r2SCAN gives monoclinic Y5HfN6 [C2/m] a C11 of 373 GPa, a C12 of 92.7 GPa, a C13 of 93.9 GPa, a C22 of 371 GPa, a C23 of 93.4 GPa and a C33 of 372 GPa.
r2SCAN+U+rVV10 predicts that Cr2MoO8 [Cm] has a C44 of 20.6 GPa, a C55 of 29.5 GPa, a C66 of 63.6 GPa, a C15 of -10.3 GPa, a C25 of 1.6 GPa and a C35 of 5.4 GPa.
r2SCAN gives trigonal LaHfTaO6 [P-31c] a m_e* of 3.20 m0.
r2SCAN predicts that the (001) surface of RhSiTe [P21/c] (ending in Te over Si) has a work function Φ of 4.70 eV.
AM05 predicts that a slab model of the (110) surface of Pd4AuCu (about 12 Å thick) has a density of states within about 0.2 eV of the Fermi energy of 1.325 states/eV per atom.
r2SCAN predicts that GdScO3 [Imma] has a C44 of 81.5 GPa, a C55 of 53.8 GPa and a C66 of 79.1 GPa.
HSE06 predicts that Zn vacancy in zinc-blende ZnS [F-43m] (remark: further charges may be stable) has a transition level (2+/0) above E_v of 0.64 eV, a transition level (2+/0) below E_c of 2.73 eV, a transition level (0/2−) above E_v of 0.97 eV and a transition level (0/2−) below E_c of 2.40 eV.
r2SCAN predicts that monoclinic SrCr5Se8 [Cm] has a volume magnetization μ_0M of 0.61 T and a spin polarization at E_F of 100 %.
r2SCAN predicts that cubic copper nitride has a vibrational free energy at 50 K of 48 meV per atom, a vibrational free energy at 100 K of 45 meV per atom, a vibrational free energy at 200 K of 27 meV per atom, a vibrational free energy at 298 K of 0.0 meV per atom, a vibrational free energy at 600 K of -121 meV per atom and a vibrational free energy at 1000 K of -338 meV per atom.
PET-OMat-S (machine-learned potential) gives tetragonal Ta3VRh4 [I4/mmm] a lowest Γ-point phonon frequency excluding acoustic modes (imaginary reported as negative) of 61.92 cm-1.
r2SCAN+rVV10 gives Hg3ZrSe2Br6 [P21/c] a Bader volume averaged over Hg sites of 24.7 Å3, a Bader volume averaged over Zr sites of 12.7 Å3, a Bader volume averaged over Se sites of 28.3 Å3 and a Bader volume averaged over Br sites of 35.3 Å3.
r2SCAN+rVV10 shifted to the HSE06 gap gives monoclinic K3BiPu2S6 [C2/m] a n(589 nm, E ⊥ ab) of 2.15, a refractive index at 589 nm in a direction 29° from the b axis of 2.35 and a refractive index n at 29° from [100] (λ = 589 nm) of 2.38.
r2SCAN+rVV10 gives La6Sb5Te [C2/m] a density of states at the Fermi energy including spin-orbit interaction of 0.24 per eV per atom.
r2SCAN with spin–orbit coupling predicts that free carriers (electrons) in monoclinic Pb6S5 [C2/m] (remark: The undoped crystal's own electrons and holes change the coefficient by 10 μV/K or more up to 10²¹ per cm³ at 300 K, up to 10²¹ at 600 K and up to 10²¹ at 900 K, and the second set's often at heavier doping and lower temperature too. Those values hang on the overlap, and on giving electrons and holes the same relaxation time. r2SCAN can close a real gap. HSE06 gives these bands no gap) has a highest power factor normalised by the relaxation time at 300 K of 14 ×10¹⁰ W/(m K² s), a highest power factor normalised by the relaxation time at 600 K of 25 ×10¹⁰ W/(m K² s) and a highest power factor normalised by the relaxation time at 900 K of 20 ×10¹⁰ W/(m K² s).
r2SCAN predicts that orthorhombic Ti2MnNi3Sb3 [Amm2] has a shear modulus of elasticity of 46 GPa and a Young's modulus (Y) of 123 GPa.
vdW-DF3-opt1 predicts that BaCa5Ga2O2 [I4/mmm] (remark: doubtful: the cell and its end members may not have kept one structure) has an energy of mixing ΔE_mix (reference states: Ca3GaO and Ba3GaO, both in space group Pm-3m) of 29.30 meV per atom.
r2SCAN predicts that monoclinic RbHB2P2O9 [P21/c] has a C46 of 6.8 GPa.
r2SCAN predicts that monoclinic K2SnP2O7 [P21/c] has a C11 of 75.9 GPa, a C12 of 15.6 GPa, a C13 of 22.0 GPa, a C22 of 49.1 GPa, a C23 of 18.0 GPa and a C33 of 60.1 GPa.
r2SCAN predicts that hexagonal TiCoGe [P63/mmc] (remark: doubtful: a missing or small moment may come from starting with too little spin, or none) has a density of states within about 0.2 eV of the Fermi energy of 0.819 states/eV per atom.
r2SCAN+U+rVV10 gives monoclinic Cu5O6 [C2/m] a maximum on-site magnetic moment of 0.61 Bohr magnetons, a volume magnetization μ_0M of 0.00 T, a magnitude of the spin polarization at the Fermi level of 0.00 % and an energy of the lowest non-ferromagnetic order relative to the ferromagnetic state of -28 meV per magnetic atom.
Boltzmann equation in PET-MAD, on a structure that the potential relaxed and DFT didn't predicts that LiIn2PTe2 [P3m1] (temperature: 300) has a fraction of the scattering of heat-carrying phonons arising from four-phonon (4ph) processes at 300 K in a Boltzmann transport calculation with a machine learning interatomic potential (MLIP) of 20.9 %, a mean free path above which phonons carry half of the heat at 300 K (Boltzmann transport, machine-learned potential) of 58.0 nm, a lattice contribution to the a-axis thermal conductivity at 300 K (MLFF + BTE) of 6.30 W m⁻¹ K⁻¹, a lattice thermal conductivity κ_b at 300 K from BTE calculations with an ML potential of 6.30 W m⁻¹ K⁻¹ and a phonon thermal conductivity along the c axis at 300 K from the BTE with an ML potential of 1.99 W m⁻¹ K⁻¹.
r2SCAN+U gives monoclinic ZnCrF5 [P21/c] an EFG V_zz (Zn) of 6.33 ×10²¹ V/m², a η of the EFG at Zn of 0.96, a magnitude of the Zn quadrupole coupling constant of 18.7 MHz, a highest nuclear quadrupole resonance frequency of zinc of 4.97 MHz, an EFG V_zz (Cr) of 2.73 ×10²¹ V/m² and a η of the EFG at Cr of 0.31.
r2SCAN with hybrid band edges gives InP covered by a-B0.6Ti0.4O1.46N0.16 (remark: a learned potential made the glass; this method failed its lab check) a conduction-band offset ΔE_c (insulator minus the semiconductor) of 1.937 eV and a valence-band offset ΔE_v (barrier for holes from the semiconductor into the insulator) of 2.234 eV.
r2SCAN gives BaCa6Mg6 [Immm] an EFG V_zz (Ba) of 1.42 ×10²¹ V/m², a η of the EFG at Ba of 0.26, a magnitude of the Ba quadrupole coupling constant of 8.09 MHz and a highest nuclear quadrupole resonance frequency of barium of 4.09 MHz.